We ran r2SCAN on a (10-10)-oriented film of chromium monogermanide (thickness of about 12 Å, with substitution of the outermost Ge by Pb) (remark: doubtful) and found that its density of states N(E) averaged over approximately E_F ± 0.2 eV is 0.683 states/eV per atom, its spin polarization around the Fermi energy is 19.93 % and its highest spin magnetic moment among all atomic sites is 2.900 μB.
We ran r²SCAN+rVV10 on Li(100) on top of HfSi2(010) and found that its interface separation energy is 2.70 J/m², its shortest interatomic distance across the interface is 2.57 Å and its V_CPD is -2.36 eV.
When O vacancy in K3Sm(PO4)2 (P21/m) (site 2e at 0.94 0.25 0.9) is calculated with r²SCAN with HSE06 band edges (remark: further charges may be stable; By its imaginary polar vibration the perfect crystal would distort at 0 K, and these numbers are for the undistorted form), the number of unpaired spins in charge state +2 is 0.00, the number of unpaired spins in charge state +1 is 1 and the number of unpaired spins in charge state 0 is 0.00.
When the Ca 2p core level of Ca3GeO (Pnma) (reference: calcium, in space group 225) is calculated with r2SCAN, the BE relative to the VBM is 345.90 eV, the shift in binding energy is -0.30 eV, the initial-state contribution to the binding energy shift is -1.14 eV and the core-hole screening contribution to the binding energy shift is 0.84 eV.
We ran PET-OMat-S (machine-learned potential) on BaGe3Te4 (Pm) (+1.5% (100) biaxial strain) and found that its strain energy per atom is 2.281 meV atom⁻¹ and its average in-plane stress (σ_xx + σ_yy)/2 (tensile > 0) is 0.750 GPa.
We ran Boltzmann equation in r²SCAN on CdMg2Se3 (Cc) and found that its max/min LTC anisotropy at room temperature (DFT-r2SCAN + BTE) is 1.15, its lowest directional κ_L at room temperature (r2SCAN, phonon BTE) is 5.53 W/m-K, its average phonon linewidth-to-frequency ratio at room temperature from the Boltzmann transport equation with r2SCAN is 0.94 % and its average lattice thermal conductivity at room temperature from the Boltzmann transport equation with r2SCAN is 5.86 W/m-K.
When a T2-Al2C2Mg(0001) slab is calculated with r2SCAN, the valence band maximum below the vacuum level is 4.0 eV.
When Ag2Ca4Ge (R-3m) is calculated with r2SCAN, the imaginary part of the interband dielectric function at 3 eV is 4.9 and the imaginary part of the interband dielectric function at 5 eV is 4.8.